Computed values

| compound | symmetry | system | method | remark | result |
|---|---|---|---|---|---|
| SrCaTi2Ge2O10 | P21 | - | DFT (r2SCAN) | - | formation energy -2.9 eV/atom |
| Ga2TeS2 | I41md | - | GW (G0W0 from r2SCAN) | - | theoretical least direct gap 3.65 eV; quasiparticle weight at valence top 0.77; quasiparticle weight at conduction bottom 0.79; theoretical band gap with spin-orbit coupling 3.40 eV; theoretical least direct gap with spin-orbit coupling 3.48 eV |
| copper germanide (Cu3Ge) | Pm-3m | - | DFT (r2SCAN) | - | magnetic moment 0.0 μB/atom |
| Fe4VZr5 | P4/mmm | - | DFT (r2SCAN) | - | formation energy 0.0 eV/atom |
| Sc2O2S | P-3m1 | electrons | HSE06 + spin-orbit coupling | - | Seebeck coefficient at 600 K (doping 1e+18 per cm³) -608 μV/K; Seebeck coefficient at 600 K (doping 1e+19 per cm³) -411 μV/K; Seebeck coefficient at 600 K (doping 1e+20 per cm³) -220 μV/K; Seebeck coefficient at 600 K (doping 1e+21 per cm³) -74 μV/K |
| In4Mg9 | I4/m | Ca_Mg center (site 3 of 3), 1 out of 27 | optB88-vdW | doubtful: it includes the strain energy of another functional's geometry | substitution energy -0.5 eV |
| Ca(SCN)2 | C2/c | N vacancy | r2SCAN with HSE06 band edges | - | zero phonon line (electron capture at charge +1) 2.54 eV; mean phonon energy (electron capture at charge +1) 81 meV; emission width at 300 K (electron capture at charge +1) 0.67 eV |
| PdRu3Zr4 | Pmmm | - | DFT (r2SCAN) | - | field gradient Vzz (Pd) 2.40 ×10²¹ V/m²; field gradient's asymmetry (Pd) 0.47; quadrupole coupling size (Pd) 38.4 MHz; highest NQR line (Pd) 11.1 MHz |